First-principles data

crystal & symmetry & measured & theory & remark & result \\
\hline
Cs$_{2}$PbSn & No. 73 & - & r²SCAN+rVV10 & - & ρ 5.35 g/cm^3; crystal binding energy relative to isolated atoms 2.46 eV per atom \\
Ce$_{4}$CuGa$_{6}$Pd$_{8}$Pt & No. 121 & - & DFT-PBEsol & - & ρ 9.582 g/cm^3; mean nearest-neighbour (NN) spacing 2.604 Å; unit-cell parameter a 5.636 Å; c lattice constant 22.79 Å; average bond length from Cu to its 8 closest atoms 2.682 Å; average bond length from Pt to its 8 closest atoms 2.776 Å \\
O$_{17}$Ta$_{14}$ & No. 139 & - & DFT (r2SCAN) & - & ρ 10.93 g/cm^3; formation energy ΔE$_{cp}$ relative to the most competing phases 85 meV/atom; crystal binding energy relative to isolated atoms 7.46 eV per atom; DOS(E$_{F}$) 0.22 per eV per atom \\
Co2Al4O9 & C2/m & - & DFT (r2SCAN) & - & ρ 4.39 g/cm^3; formation energy ΔE$_{cp}$ relative to the most competing phases 68 meV/atom; crystal binding energy relative to isolated atoms 5.87 eV per atom \\
AsBaBiF$_{5}$PbTl & No. 160 & - & rev-vdW-DF2 & - & ρ 6.78 g/cm^3; formation energy ΔE$_{cp}$ relative to the most competing phases 61 meV/atom \\
ZrTaV4 & F-43m & - & DFT (r2SCAN) & - & ρ 8.39 g/cm^3 \\
Co$_{9}$Si$_{2}$Tb & No. 141 & - & DFT (r2SCAN) & - & ρ 8.45 g/cm^3 \\
AlCuP$_{2}$S$_{6}$ & No. 4 & - & r²SCAN+rVV10 & - & ρ 2.88 g/cm^3; formation energy ΔE$_{cp}$ relative to the most competing phases -5 meV/atom; crystal binding energy relative to isolated atoms 3.90 eV per atom \\
Au$_{6}$Ca$_{2}$LiMg$_{3}$ & No. 65 & - & DFT (r2SCAN) & - & ρ 9.544 g/cm^3; mean nearest-neighbour (NN) spacing 2.837 Å; unit-cell parameter a 4.777 Å; lattice parameter b 14.21 Å; c lattice constant 6.876 Å; average bond length from Ca to its 14 closest atoms 3.215 Å \\
Co$_{2}$GaNi$_{2}$ & No. 139 & - & DFT (r2SCAN) & - & ρ 8.94 g/cm^3; crystal binding energy relative to isolated atoms 4.44 eV per atom; DOS(E$_{F}$) 0.488 per eV per atom \\
glassy Te$_{58}$Se$_{37}$As$_{5}$ & - & - & r²SCAN+rVV10 & a learned potential made the glass & mass density 5.27 g/cm^3 \\
yttrium fluorosulfide & No. 62 & YSF (hexagonal β, P63/mmc): density = 3.97 g/cm³ (X-ray density) & DFT (r2SCAN) & - & ρ 4.024 g/cm^3; mean nearest-neighbour (NN) spacing 2.432 Å; unit-cell parameter a 6.601 Å; lattice parameter b 3.947 Å; c lattice constant 8.868 Å; mean distance d$_{avg}$ of the 3 nearest atoms from the Y site 2.310 Å \\
LaPtZr & No. 129 & - & r²SCAN+D4 & - & ρ 9.14 g/cm^3; formation energy ΔE$_{cp}$ relative to the most competing phases -33 meV/atom; DOS(E$_{F}$) 0.77 per eV per atom \\
copper(III) oxide & No. 65 & - & DFT (r2SCAN) & - & ρ 5.89 g/cm^3; crystal binding energy relative to isolated atoms 3.81 eV per atom; DOS(E$_{F}$) 0.215 per eV per atom \\
amorphous Si40Ge21Te39 & - & - & r²SCAN+rVV10 & a learned potential made the glass & mass density 4.40 g/cm^3 \\
NdScNpO6 & P-31c & - & DFT (r2SCAN) & 4f levels left out & ρ 6.61 g/cm^3; net magnetic moment excluding 4f moments 1 μB per formula unit \\